CaIr2O6 (space group P-31m)
functional: r2SCAN meta-GGA
remark: the magnetic order is undecided
magnetic moment: 0.0 μB per atom

Mn2CrGeS6 (space group R3)
functional: r2SCAN meta-GGA
magnetic moment: 1.0 μB per atom